r²SCAN, quasi-harmonic to first order, at constant pressure, with the electrons' part, if any predicts that beta-lutetium disilicate (Lu2Si2O7) has a CP (r²SCAN, T = 300 K) of 188 J/(mol K).
r²SCAN, quasi-harmonic to first order, at constant pressure, with the electrons' part, if any gives Mg3MoO6 (R3) a CP (r²SCAN, T = 300 K) of 187 J/(mol K).
r²SCAN, quasi-harmonic to first order, at constant pressure, with the electrons' part, if any predicts that MnCu (P4/nmm) has a CP (r²SCAN, T = 300 K) of 48.4 J/(mol K).
r²SCAN, quasi-harmonic to first order, at constant pressure, with the electrons' part, if any gives Sc3Ni2Os4 (Cmcm) a CP (r²SCAN, T = 300 K) of 218.7 J/(mol K).
r²SCAN, quasi-harmonic to first order, at constant pressure, with the electrons' part, if any gives Ca3YZn4 (P4/mmm) a CP (r²SCAN, T = 300 K) of 200.8 J/(mol K).
r²SCAN, quasi-harmonic to first order, at constant pressure, with the electrons' part, if any predicts that Ga3AlN4 (Pm) has a CP (r²SCAN, T = 300 K) of 136.0 J/(mol K).
r²SCAN, quasi-harmonic to first order, at constant pressure, with the electrons' part, if any gives Ca3Rh7B2 (R-3m) a CP (r²SCAN, T = 300 K) of 283 J/(mol K).
r²SCAN+rVV10, quasi-harmonic to first order, at constant pressure, with the electrons' part, if any predicts that A7 elemental antimony (Sb) has a CP (r²SCAN, T = 300 K) of 24.7 J/(mol K). In the lab, it shows a heat capacity of 25.2 J/(mol K) (grey, 298 K).
r²SCAN, quasi-harmonic to first order, at constant pressure, with the electrons' part, if any predicts that LaAgO2 (R-3m) has a CP (r²SCAN, T = 300 K) of 86.4 J/(mol K).
r²SCAN, quasi-harmonic to first order, at constant pressure, with the electrons' part, if any gives Sc8C2N3 (C2/m) a CP (r²SCAN, T = 300 K) of 268 J/(mol K).
r²SCAN, quasi-harmonic to first order, at constant pressure, with the electrons' part, if any gives Cu4AgSn (F-43m) a CP (r²SCAN, T = 300 K) of 151.8 J/(mol K).
r²SCAN, quasi-harmonic to first order, at constant pressure, with the electrons' part, if any gives Sc6FeAl2 (Fm-3m) a CP (r²SCAN, T = 300 K) of 221.4 J/(mol K).
r²SCAN, quasi-harmonic to first order, at constant pressure, with the electrons' part, if any predicts that SrGd2O4 (Pnma) has a CP (r²SCAN, T = 300 K) of 152.6 J/(mol K).
r²SCAN, quasi-harmonic to first order, at constant pressure, with the electrons' part, if any gives LiTaTeO6 (R3) a CP (r²SCAN, T = 300 K) of 166.5 J/(mol K).
r²SCAN, quasi-harmonic to first order, at constant pressure, with the electrons' part, if any gives cubic Laves phase CaNi2 a CP (r²SCAN, T = 300 K) of 73.8 J/(mol K).
r²SCAN, quasi-harmonic to first order, at constant pressure, with the electrons' part, if any predicts that NaMgScWO6 (P21) has a CP (r²SCAN, T = 300 K) of 192 J/(mol K).
r²SCAN, quasi-harmonic to first order, at constant pressure, with the electrons' part, if any gives GaTi3N2 (P63/mmc) a CP (r²SCAN, T = 300 K) of 121.8 J/(mol K).
r²SCAN, quasi-harmonic to first order, at constant pressure, with the electrons' part, if any gives CrNiAl2 (P4/mmm) a CP (r²SCAN, T = 300 K) of 91.6 J/(mol K).
r²SCAN, quasi-harmonic to first order, at constant pressure, with the electrons' part, if any predicts that NaLiN2 (Pnma) has a CP (r²SCAN, T = 300 K) of 82.4 J/(mol K).
r²SCAN, quasi-harmonic to first order, at constant pressure, with the electrons' part, if any predicts that CaNiO3 (Cmcm) has a CP (r²SCAN, T = 300 K) of 93.5 J/(mol K).
r²SCAN, quasi-harmonic to first order, at constant pressure, with the electrons' part, if any predicts that BaCa2(AsO4)2 (R-3) has a CP (r²SCAN, T = 300 K) of 254 J/(mol K).
r²SCAN, quasi-harmonic to first order, at constant pressure, with the electrons' part, if any gives KSr2BiF8 (I4/mmm) a CP (r²SCAN, T = 300 K) of 282 J/(mol K).
r²SCAN+rVV10, quasi-harmonic to first order, at constant pressure, with the electrons' part, if any predicts that Sc3InO (Pm-3m) has a CP (r²SCAN, T = 300 K) of 116.0 J/(mol K).
r²SCAN, quasi-harmonic to first order, at constant pressure, with the electrons' part, if any gives Pd5Al6 (P-3m1) a CP (r²SCAN, T = 300 K) of 261 J/(mol K).